NiPd2Zn in P4/mmm by r2SCAN => unit cell volume 53.48 Å³, number of atoms in the cell 4
ZnTi3 in P6_3/mmc, no. 194 by HSE12s => volume of the conventional unit cell (8 atoms) 130.2 Å³
RbAgZnO2 in I4mm by BLYP => volume of the conventional unit cell (10 atoms) 209.2 Å³
Sr2Al2O5 in Ima2 by PBEsol => volume of the conventional unit cell 445.1 Å³, number of atoms in the cell 36